DFT results

HfSi4Ti (Amm2) by PBE -> cell volume 184.5 Å³, number of formula units Z 2
cadmium diarsenide (P21/c) by r2SCAN+rVV10 -> cell volume 649.0 Å³, number of atoms in the cell 24